BaZn2Sn2 (I4/mmm); r²SCAN; Zn NQCC (absolute value): 12.0 MHz; highest ν_NQR(Zn): 3.61 MHz; tin electric field gradient (Vzz): -20.5 ×10²¹ V/m²; EFG asymmetry parameter η at the Sn site: 0.00
orthorhombic MgSiN2 (Pna21); r²SCAN (remark: signs depend on the cell's orientation); lattice contribution to the linear electro-optic coefficient r33: 1.04 pm/V; lattice contribution to the linear electro-optic coefficient r13: -0.59 pm/V; lattice contribution to the linear electro-optic coefficient r23: -0.71 pm/V; lattice contribution to the linear electro-optic coefficient r51: -0.44 pm/V; lattice contribution to the linear electro-optic coefficient r42: -0.36 pm/V
PbTe(100) (Fm-3m)/CdSe(11-20) (P6_3mc) interface; r2SCAN+rVV10 with HSE06 band edges; valence band offset (PbTe relative to CdSe): 0.99 eV
CuHg2AlS4 (I-4); HSE06; minimum vertical separation between the two lowest conduction bands near the CBM (HSE06, up to 5 eV): 1.81 eV
CdZn2Te3 (Cc), substitutional Al impurity at the Zn site, 4a position (0.0, 0.42, 0.0), optimal growth conditions for forming this defect; r2SCAN+rVV10 with HSE06 band edges; defect formation enthalpy with the Fermi energy at midgap: 0.11 eV
RbAl6Si2F27 (P6_3/mmc); r²SCAN; formation enthalpy: -3.68 eV/atom
HfSc3Ir2 (Fmm2), in the unit cell of HfSc3Co2; HSEsol; DOS near EF (about ±0.2 eV): 0.602 states/eV per atom
RaBaCe2As4 (Imma), temperature: 600, bands: hse06, carriers: holes, doping: 19; r2SCAN's bands fitted to HSE06's (with spin-orbit coupling); HSE06+SOC band gap of the bands used: 0.91 eV